crystal & symmetry & functional & result \\
\hline
CaNi₂Sb & R-3m, rhombohedral & r2SCAN meta-GGA & energy above hull 137 meV/atom; cohesive energy 3.91 eV/atom; states at Fermi level 0.56 per eV per atom; unenhanced Sommerfeld coefficient 5.32 mJ/(mol K²); density 5.96 g/cm³; formation energy with spin-orbit coupling -0.420 eV/atom \\
La₄PtGa₁₂ & Im-3m, cubic & r2SCAN meta-GGA & energy above hull 101 meV/atom; cohesive energy 3.92 eV/atom; states at Fermi level 0.25 per eV per atom; unenhanced Sommerfeld coefficient 9.9 mJ/(mol K²); density 7.52 g/cm³; formation energy with spin-orbit coupling -0.655 eV/atom \\
Ba₄Al₃Si₅ & P-6m2, hexagonal & r2SCAN meta-GGA & energy above hull 11 meV/atom; cohesive energy 3.98 eV/atom; states at Fermi level 0.44 per eV per atom; unenhanced Sommerfeld coefficient 12.5 mJ/(mol K²); density 3.91 g/cm³ \\
Sc₄SbN₃ & P6₃/mmc, hexagonal & r2SCAN meta-GGA & vibrational entropy (50 K) 6.4 J/(mol K); vibrational entropy (100 K) 32.8 J/(mol K); vibrational entropy (200 K) 99.2 J/(mol K); vibrational entropy (298 K) 157.6 J/(mol K); vibrational entropy (600 K) 281.6 J/(mol K); vibrational entropy (1000 K) 380.0 J/(mol K) \\